1. orthorhombic Mo12Al3Si [Pmmm]: r²SCAN Drude plasma frequency 4.31 eV, rms Fermi velocity ⟨v_F²⟩^(1/2) 4.59 ×10⁵ m/s, ρ·λ 13.0 ×10⁻¹⁶ Ω m², ħω_p,min 3.95 eV, max. plasma freq. 4.48 eV, resistivity scaling figure of merit ρλ for the best axis 11.9 ×10⁻¹⁶ Ω m²
2. rhombohedral Mg3CdTeS3 [R3m], -0.5% uniaxial deformation along [11-20]: SCAN+rVV10 energy difference ΔE with respect to the unstrained lattice 0.547 meV/atom, uniaxial stress (+ tensile, − compressive) -0.166 GPa